Pt5Ag6 [C2/m]
functional: DFT-r2SCAN
energy above the convex hull: 41 meV/atom
atomization energy per atom: 4.18 eV per atom
DOS at the Fermi level: 0.53 per eV per atom
Sommerfeld constant without mass enhancement: 13.6 mJ/(mol K²)
ρ: 15.08 g/cm³
heat of formation with spin-orbit effects included: -0.018 eV per atom

titanium tantalum carbide (Ti2TaC2) [#15]
functional: DFT-r2SCAN
energy above the convex hull: 71 meV/atom
atomization energy per atom: 7.32 eV per atom
DOS at the Fermi level: 0.40 per eV per atom
Sommerfeld constant without mass enhancement: 4.75 mJ/(mol K²)
ρ: 8.02 g/cm³
heat of formation with spin-orbit effects included: -0.806 eV per atom

chromium phosphide (Cr4P3) [#63]
functional: DFT-r2SCAN
energy above the convex hull: 1 meV/atom
atomization energy per atom: 3.94 eV per atom
DOS at the Fermi level: 0.51 per eV per atom
Sommerfeld constant without mass enhancement: 8.40 mJ/(mol K²)
ρ: 5.24 g/cm³

LaCo2Al5 [Immm]
functional: DFT-r2SCAN
energy above the convex hull: 40 meV/atom
atomization energy per atom: 4.39 eV per atom
DOS at the Fermi level: 0.53 per eV per atom
Sommerfeld constant without mass enhancement: 9.92 mJ/(mol K²)
ρ: 4.81 g/cm³

calcium yttrium zirconium nitride (CaY3Zr2N6) [#12]
functional: DFT-r2SCAN
energy above the convex hull: 34 meV/atom
atomization energy per atom: 6.42 eV per atom
DOS at the Fermi level: 0.14 per eV per atom
Sommerfeld constant without mass enhancement: 4.0 mJ/(mol K²)
ρ: 5.83 g/cm³

cesium potassium telluride (CsK2Te2) [#11]
functional: r2SCAN+rVV10
energy above the convex hull: 79 meV/atom
atomization energy per atom: 2.62 eV per atom
DOS at the Fermi level: 0.05 per eV per atom
Sommerfeld constant without mass enhancement: 0.60 mJ/(mol K²)
ρ: 3.37 g/cm³
heat of formation with spin-orbit effects included: -1.092 eV per atom

Sr2Tc2Ge2N [#12]
functional: DFT-r2SCAN
energy above the convex hull: 0.0 meV/atom
atomization energy per atom: 4.71 eV per atom
DOS at the Fermi level: 0.44 per eV per atom
Sommerfeld constant without mass enhancement: 7.21 mJ/(mol K²)
ρ: 6.20 g/cm³

La12InGa5 [Immm]
functional: DFT-r2SCAN
energy above the convex hull: 36 meV/atom
atomization energy per atom: 4.01 eV per atom
DOS at the Fermi level: 0.87 per eV per atom
Sommerfeld constant without mass enhancement: 36.9 mJ/(mol K²)
ρ: 6.07 g/cm³

Ni2FeRhO6 [R3]
functional: r2SCAN+U
energy above the convex hull: 68 meV/atom
DOS at the Fermi level: 0.21 per eV per atom
Sommerfeld constant without mass enhancement: 4.9 mJ/(mol K²)
ρ: 6.21 g/cm³

AuInSn [F-43m]
functional: DFT-r2SCAN
energy above the convex hull: 14 meV/atom
atomization energy per atom: 3.22 eV per atom
DOS at the Fermi level: 0.31 per eV per atom
Sommerfeld constant without mass enhancement: 2.19 mJ/(mol K²)
ρ: 9.77 g/cm³
heat of formation with spin-orbit effects included: -0.205 eV per atom

calcium indium nitride (Ca19In8N7) [#225]
functional: DFT-r2SCAN
energy above the convex hull: 0.0 meV/atom
atomization energy per atom: 3.56 eV per atom
DOS at the Fermi level: 0.16 per eV per atom
Sommerfeld constant without mass enhancement: 12.6 mJ/(mol K²)
ρ: 3.74 g/cm³

La5AsTe4 [#139]
functional: r2SCAN+rVV10
energy above the convex hull: 22 meV/atom
atomization energy per atom: 5.27 eV per atom
DOS at the Fermi level: 0.57 per eV per atom
Sommerfeld constant without mass enhancement: 13.5 mJ/(mol K²)
ρ: 6.47 g/cm³
heat of formation with spin-orbit effects included: -1.843 eV per atom

TaRuAs [P-6m2]
functional: DFT-r2SCAN
energy above the convex hull: 137 meV/atom
atomization energy per atom: 6.09 eV per atom
DOS at the Fermi level: 0.20 per eV per atom
Sommerfeld constant without mass enhancement: 1.44 mJ/(mol K²)
ρ: 12.98 g/cm³
heat of formation with spin-orbit effects included: -0.383 eV per atom

cerium chromium boride (CeCrB4) [#55]
functional: DFT-r2SCAN
energy above the convex hull: 0.0 meV/atom
atomization energy per atom: 5.96 eV per atom
DOS at the Fermi level: 0.62 per eV per atom
Sommerfeld constant without mass enhancement: 8.82 mJ/(mol K²)
ρ: 6.35 g/cm³

magnesium rhodium platinum boride (Mg2Rh5PtB2) [#127]
functional: DFT-r2SCAN
energy above the convex hull: 23 meV/atom
atomization energy per atom: 5.35 eV per atom
DOS at the Fermi level: 0.74 per eV per atom
Sommerfeld constant without mass enhancement: 17.5 mJ/(mol K²)
ρ: 9.81 g/cm³
heat of formation with spin-orbit effects included: -0.486 eV per atom

titanium iron silicide (Ti6FeSi2) [#189]
functional: DFT-r2SCAN
energy above the convex hull: 51 meV/atom
atomization energy per atom: 5.15 eV per atom
DOS at the Fermi level: 0.79 per eV per atom
Sommerfeld constant without mass enhancement: 16.83 mJ/(mol K²)
ρ: 4.86 g/cm³

Ba-Sr-In-Ga compound Ba3Sr3In2Ga [#189]
functional: DFT-r2SCAN
energy above the convex hull: 82 meV/atom
atomization energy per atom: 2.46 eV per atom
DOS at the Fermi level: 0.48 per eV per atom
Sommerfeld constant without mass enhancement: 10.26 mJ/(mol K²)
ρ: 4.28 g/cm³

Y2Rh4In3 [Cmce]
functional: DFT-r2SCAN
energy above the convex hull: 60 meV/atom
atomization energy per atom: 4.84 eV per atom
DOS at the Fermi level: 0.45 per eV per atom
Sommerfeld constant without mass enhancement: 9.63 mJ/(mol K²)
ρ: 8.84 g/cm³

La2RuGa2Ge4 [I4/mmm]
functional: DFT-r2SCAN
energy above the convex hull: 104 meV/atom
atomization energy per atom: 4.50 eV per atom
DOS at the Fermi level: 0.47 per eV per atom
Sommerfeld constant without mass enhancement: 9.99 mJ/(mol K²)
ρ: 7.46 g/cm³

Mg-Zr-Rh compound Mg5ZrRh6 [#65]
functional: DFT-r2SCAN
energy above the convex hull: 0.0 meV/atom
atomization energy per atom: 4.54 eV per atom
DOS at the Fermi level: 0.39 per eV per atom
Sommerfeld constant without mass enhancement: 11.0 mJ/(mol K²)
ρ: 7.56 g/cm³

lanthanum zinc phosphide (LaZn2P2) [#164]
functional: DFT-r2SCAN
energy above the convex hull: 46 meV/atom
atomization energy per atom: 3.58 eV per atom
DOS at the Fermi level: 0.37 per eV per atom
Sommerfeld constant without mass enhancement: 4.40 mJ/(mol K²)
ρ: 5.49 g/cm³

strontium rhodium arsenide (SrRh3As2) [#12]
functional: DFT-r2SCAN
energy above the convex hull: 3 meV/atom
atomization energy per atom: 4.75 eV per atom
DOS at the Fermi level: 0.43 per eV per atom
Sommerfeld constant without mass enhancement: 6.00 mJ/(mol K²)
ρ: 8.62 g/cm³

La-Mg-Au-Al compound LaMgAuAl2 [#44]
functional: DFT-r2SCAN
energy above the convex hull: 26 meV/atom
atomization energy per atom: 3.86 eV per atom
DOS at the Fermi level: 0.49 per eV per atom
Sommerfeld constant without mass enhancement: 5.75 mJ/(mol K²)
ρ: 6.22 g/cm³
heat of formation with spin-orbit effects included: -0.629 eV per atom

Nb-Ru compound Nb4Ru [#12]
functional: DFT-r2SCAN
energy above the convex hull: 59 meV/atom
atomization energy per atom: 6.55 eV per atom
DOS at the Fermi level: 0.71 per eV per atom
Sommerfeld constant without mass enhancement: 8.40 mJ/(mol K²)
ρ: 9.23 g/cm³
observed: Nb0.8Ru0.2 (alloy, Im-3m): Sommerfeld coefficient = 1.9 mJ/(mol K²)